DFT results

We ran r2SCAN+rVV10 on La8As5P in I-4 and found that its energy above the convex hull is 22 meV/atom, its cohesive energy of the solid is 5.31 eV per atom, its total density of states (TDOS) at E_F is 1.05 per eV per atom, its γ_band is 34.7 mJ/(mol K²) and its density ρ is 6.58 g cm⁻³.

We ran r2SCAN meta-GGA on ZrIn2Al in I-4m2 and found that its energy above the convex hull is 74 meV/atom, its cohesive energy of the solid is 3.85 eV per atom, its total density of states (TDOS) at E_F is 0.33 per eV per atom, its γ_band is 3.08 mJ/(mol K²) and its density ρ is 6.95 g cm⁻³.

When tetragonal MnPd4Cu4 in No. 139 is calculated with r2SCAN meta-GGA, the energy above the convex hull is 42 meV/atom, the cohesive energy of the solid is 4.10 eV per atom, the total density of states (TDOS) at E_F is 0.32 per eV per atom, the γ_band is 6.84 mJ/(mol K²) and the density ρ is 10.12 g cm⁻³.

When ZnIn2TeSe3 in P1 is calculated with r2SCAN+rVV10, the phonon contribution to the entropy (T = 50 K) is 48.3 J/(mol K), the phonon contribution to the entropy (T = 100 K) is 117.6 J/(mol K), the phonon contribution to the entropy (T = 200 K) is 218.4 J/(mol K), the phonon contribution to the entropy (T = 298 K) is 283.5 J/(mol K), the phonon contribution to the entropy (T = 600 K) is 403.2 J/(mol K) and the phonon contribution to the entropy (T = 1000 K) is 492.1 J/(mol K).